Simulation summary

ZrN (P63/mmc)
functional: r²SCAN-L
volume of the conventional unit cell: 98.59 Å³
number of atoms in the cell: 8
volume per atom: 12.32 Å³

LiPd4In (No. 216)
functional: r²SCAN
cell volume: 406.4 Å³
number of atoms in the cell: 24

cadmium(II) telluride (CdTe)
functional: bond-order (force field)
volume of the unit cell (Z = 4): 272.7 Å³

tantalum dioxide fluoride (TaO2F) (No. 123)
functional: GGA-PBE
unit-cell volume: 62.09 Å³
number of atoms in the cell: 4

TaSbO4 (No. 52)
functional: r²SCAN
conventional cell volume (24 atoms): 328.3 Å³

LaGe3 (No. 166)
functional: r²SCAN
cell volume V (hexagonal axes, 36 atoms): 790.6 Å³

Ca5Pt2Sn (I4/mcm)
functional: GGA-PBE
unit cell volume (Z = 4): 897.9 Å³

Zn2SnGeN4 (No. 7)
functional: r²SCAN
unit cell volume: 197.9 Å³
number of formula units Z: 2